* CoAg3Cl2F6 [P-1]: r2SCAN+U shifted to the HSE06 gap refractive index n at 38° from [100] (λ = 589 nm) 0.57, RI at 589 nm (vibration direction 8° from b) 1.84, 589 nm refractive index for polarization 51° off the c-axis 2.09
* ScMgNaCl6 [P-31c]: r2SCAN+rVV10 shifted to the HSE06 gap n(E ⊥ c) at 589 nm 1.77, refractive index nc at 589 nm 1.75
* Y2HoCs3Se6 [C2/m]: r2SCAN+rVV10 shifted to the HSE06 gap refractive index along c* at a wavelength of 589 nm 2.35, n (E ∥ a, λ = 589 nm) 2.44, refractive index nb at 589 nm 2.44
* C16H12CuN4O4 [C2/c]: r2SCAN+rVV10 shifted to the HSE06 gap 589 nm refractive index for polarization 36° off the c-axis 1.68, refractive index nb at 589 nm 1.75, refractive index n at 32° from [100] (λ = 589 nm) 1.89